First-principles data

Task: estimate the r2SCAN+rVV10 result for BaCuBi3 (Pmn21).
Answer: nearest-neighbour bond length d(Cu–Bi) 2.62 Å and nearest-neighbour bond length d(Ba–Bi) 3.39 Å

Task: estimate the DFT-r2SCAN result for Nb4GaC2P (P-6m2).
Answer: nearest-neighbour bond length d(Nb–C) 2.18 Å, nearest-neighbour bond length d(Nb–P) 2.55 Å and nearest-neighbour bond length d(Nb–Ga) 2.82 Å

Q: What does DFT-r2SCAN give for ZrNbSb (Pnma)?
A: The nearest-neighbour bond length d(Nb–Sb) is 2.79 Å and the nearest-neighbour bond length d(Zr–Sb) is 2.93 Å.

Task: estimate the r2SCAN+rVV10 result for α-hafnium nitride iodide.
Answer: nearest-neighbour bond length d(Hf–N) 2.13 Å and nearest-neighbour bond length d(Hf–I) 2.94 Å

Task: estimate the DFT-r2SCAN result for scandium monogermanide (ScGe) (Cmcm).
Answer: closest Ge–Ge contact distance 2.61 Å and nearest-neighbour bond length d(Sc–Ge) 2.76 Å

Task: estimate the r2SCAN+rVV10 result for AmICl (Pnma).
Answer: nearest-neighbour bond length d(Am–Cl) 2.97 Å and nearest-neighbour bond length d(Am–I) 3.39 Å

Q: What does DFT-r2SCAN give for ZrMnGa (Imma)?
A: The nearest-neighbour bond length d(Mn–Ga) is 2.61 Å and the nearest-neighbour bond length d(Zr–Mn) is 3.03 Å.

Q: What does DFT-r2SCAN give for K3NaH4 (Cmmm)?
A: The nearest-neighbour bond length d(Na–H) is 2.59 Å and the nearest-neighbour bond length d(K–H) is 2.73 Å.

Q: What does r2SCAN+U+rVV10 give for K2NiBr2Cl4 (I4/mmm)?
A: The nearest-neighbour bond length d(Ni–Cl) is 2.23 Å, the nearest-neighbour bond length d(Ni–Br) is 2.39 Å and the nearest-neighbour bond length d(K–Cl) is 3.41 Å.

Q: What does r2SCAN+U give for FrCrF5 (Pnma)?
A: The nearest-neighbour bond length d(Cr–F) is 1.78 Å and the nearest-neighbour bond length d(Fr–F) is 3.24 Å.

Task: estimate the DFT-r2SCAN result for Y4InCBi (Cmcm).
Answer: nearest-neighbour bond length d(Y–C) 2.41 Å, nearest-neighbour bond length d(Y–In) 3.21 Å and nearest-neighbour bond length d(Y–Bi) 3.23 Å

Q: What does DFT-r2SCAN give for CdBeS2 (Pna21)?
A: The nearest-neighbour bond length d(Be–S) is 2.11 Å and the nearest-neighbour bond length d(Cd–S) is 2.53 Å.